r2SCAN run on Zr-Ti-Co compound Zr₃Ti₂Co₃ (Cmcm) finished: unit cell volume = 530.2 Å³, number of atoms in the cell = 32
PBEsol run on TiNb2RuN2 (Imm2) finished: unit cell volume (12 atoms) = 145.9 Å³, volume per atom = 12.16 Å³
r²SCAN+rVV10 run on HfGeS3 (Pnma) finished: unit cell volume = 459.6 Å³, number of formula units Z = 4
r2SCAN run on NaAlS2 (R-3m) finished: unit cell volume (hexagonal axes, 12 atoms) = 214.7 Å³, volume per atom = 17.89 Å³
PBEsol run on B5 C1 Sm1 (P4mm) finished: unit cell volume (7 atoms) = 66.39 Å³
MACE-MPA-0 (machine-learned potential) run on barium calcium zirconium oxide BaCaZr₂O₆ (Amm2) finished: unit cell volume = 301.8 Å³, number of formula units Z = 2
r2SCAN run on Er-Ag-Pb compound ErAgPb (P-62m) finished: unit cell volume (9 atoms) = 216.0 Å³
r²SCAN+U run on cesium magnesium plutonium bromide Cs₃Mg₂PuBr₉ (P-3m1) finished: unit cell volume (15 atoms) = 517.2 Å³
HSE06 run on chalcopyrite lithium indium telluride (I-42d) finished: unit cell volume (Z = 4) = 530.2 Å³
HSE06 run on V2PdAg (C2/m) finished: unit cell volume = 114.9 Å³, number of atoms in the cell = 8, volume per atom = 14.37 Å³
r2SCAN run on SiO2 (Ama2) finished: unit cell volume (24 atoms) = 363.1 Å³
PBEsol run on V-Cu-Al compound VCuAl₂ (P4/mmm) finished: unit cell volume (Z = 1) = 53.26 Å³
r2SCAN run on Li-Cu-Sn compound Li₂CuSn₂ (I4₁/amd) finished: unit cell volume = 376.2 Å³, number of atoms in the cell = 20
r2SCAN run on MgZn2-type KNa₂ finished: unit cell volume = 592.2 Å³, number of formula units Z = 4
r2SCAN run on CuAu-ordered copper aluminum sulfide finished: unit cell volume (Z = 1) = 73.12 Å³, volume per atom = 18.28 Å³
r2SCAN run on zirconium gallium sulfide Zr₄Ga₂S (C2/m) finished: unit cell volume (Z = 2) = 273.1 Å³, volume per atom = 19.51 Å³
SevenNet-l3i5 (machine-learned potential) run on Zr3As2O3 (Cmcm) finished: unit cell volume = 603.3 Å³, number of formula units Z = 4
r2SCAN run on CaAg2Fe2S5 (Cmc21) finished: unit cell volume = 892.8 Å³, number of atoms in the cell = 40
PET-OMat-S (machine-learned potential) run on gold gallium telluride Au₃GaTe₄ (I-42m) finished: unit cell volume = 493.8 Å³, number of atoms in the cell = 16, volume per atom = 30.86 Å³
r2SCAN run on yttrium nickel arsenide YNi₄As₂ (P4₂/mnm) finished: unit cell volume = 193.9 Å³, number of formula units Z = 2
r²SCAN+U run on Li2CoGeO4 (Pc) finished: unit cell volume (16 atoms) = 173.9 Å³, volume per atom = 10.87 Å³
MACE-MPA-0 (machine-learned potential) run on V-Zn compound VZn₃ (Pm-3m) finished: unit cell volume = 56.19 Å³, number of atoms in the cell = 4, volume per atom = 14.05 Å³
r²SCAN+U run on manganese vanadium fluoride MnVF₄ (Cmmm) finished: unit cell volume (12 atoms) = 154.4 Å³
r2SCAN run on CoSn (P63/mmc) finished: unit cell volume = 66.80 Å³, number of formula units Z = 2
PBEsol run on Zr-Sc-Co-Al compound ZrScCo₄Al₂ (P4/mmm) finished: unit cell volume (16 atoms) = 211.1 Å³
r2SCAN run on Ti-Pd compound Ti₇Pd (I4/mmm) finished: unit cell volume (Z = 2) = 269.6 Å³, volume per atom = 16.85 Å³
MEAM (force field) run on Pt2Mo-type VNi2 (Immm) (remark: doubtful: it relaxed to a cell whose proportions differ from the given one's by over 8%) finished: unit cell volume (6 atoms) = 72.85 Å³
PET-MAD-S 1.6+D3(BJ) (machine-learned potential) run on NOClF4 (I4cm) finished: unit cell volume (28 atoms) = 387.5 Å³
r2SCAN run on Hf-Nb-Al compound HfNbAl₄ (F-43m) finished: unit cell volume = 393.7 Å³, number of formula units Z = 4
r2SCAN run on yttrium uranium oxide YUO₄ (I4₁/amd) finished: unit cell volume = 303.4 Å³, number of formula units Z = 4
PBEsol run on bct tin (I4/mmm) finished: unit cell volume (2 atoms) = 54.26 Å³
optB88-vdW run on Ba1 Na1 O6 Ta1 Zr1 (F-43m) finished: unit cell volume (40 atoms) = 556.4 Å³